DFT results

r2SCAN predicts that orthorhombic Sr2Cu3O5 (Cmmm) has a strontium electric field gradient (Vzz) of -5.25 ×10²¹ V/m², an EFG asymmetry parameter η at the Sr site of 0.02, a Sr quadrupolar coupling magnitude of 38.7 MHz and a highest Sr NQR frequency of 6.46 MHz.
r2SCAN predicts that La2SeS3 (Imm2) has a mean electronic dielectric constant ε∞ of 5.859 and an orientationally averaged refractive index in the long-wavelength limit of 2.421.
r2SCAN+rVV10 gives monoclinic C14H17N3O2 (C2) a volume per atom of 9 Å³/atom.
r2SCAN+rVV10 predicts that ZnInGaTe2Se2 (C2) has an occupied Ga 4s band centre relative to the VBM of -7.14 eV, a Ga 4p orbital occupancy per atom of 1.8, a Te 5s orbital occupancy per atom of 1.7, an occupied Te 5s band centre relative to the VBM of -10.78 eV, a Te 5p orbital occupancy per atom of 4.4 and an occupied Te 5p band centre relative to the VBM of -2.22 eV.
r2SCAN gives orthorhombic CaPtAl3 (Pnma) a ρλ product along the least favorable axis of 35.4 ×10⁻¹⁶ Ω m².
r2SCAN predicts that orthorhombic EuBr2·H2O (Pnma) has a magnetisation μ0M of 0.73 T.
HSE06 gives K3Cd2Cl7 (I4/mmm) a computed band gap of 3.9 eV.
LDA predicts that Pd3Co2 (Cmmm) (spins 120° spiral) has a computed band gap of 0.0 eV.
r2SCAN gives Sr3Ni2Zn2P4 (P-3m1) an average volume of strontium atoms by Bader partitioning of 18.3 Å^3, an average volume of nickel atoms by Bader partitioning of 17.2 Å^3, an average volume of zinc atoms by Bader partitioning of 13.9 Å^3 and an average volume of phosphorus atoms by Bader partitioning of 25.8 Å^3.
r2SCAN+rVV10 with HSE06 band edges gives P4/mmm TaRu(110) on Cm AlGa3N4(010) [wurtzite (11-20)] (remark: this method failed a lab check: a barrier's change between two metals on one substrate) an electron Schottky barrier of 1.34 eV and a hole Schottky barrier of 2.39 eV.
PBEsol predicts that cubic MnCo2 (Fd-3m) has a volume per atom of 12 Å³/atom.
r2SCAN gives A15 V3Rh a C_abs/V of a small sphere in water (400–700 nm) of 10 μm²/μm³ and a C_abs/V of a small sphere in water (700–1350 nm) of 2.4 μm²/μm³.
r2SCAN gives tetragonal SrPd9Sb2 (I41/amd) a lightness (L*) of 81, an a* coordinate in CIELAB color space of -1, a color parameter b* of 1 and a metric chroma C*ab of 2.
PBEsol predicts that the neutral lanthanum self-interstitial in rhombohedral La2PoH4 (R-3m) (49-site supercell, all Δμ = 0 relative to the elemental phases) has an energy of formation of 3.9 eV.
r2SCAN gives tetragonal Zn3InO4 (I-42m) a volume per atom of 13 Å³/atom.
r2SCAN+rVV10 gives a-C83Si17 (mass density 2.318 g cm⁻³) (remark: a learned potential made the glass; this method failed its lab check; its conductivities tend to be low) a vibrational thermal conductivity at 600 K in the Allen–Feldman model of 1.69 W m⁻¹ K⁻¹.